DFT results

V6MnCo (P4/mmm) was studied in r2SCAN meta-GGA, where its site moments (Mn) equals 1.57 μB.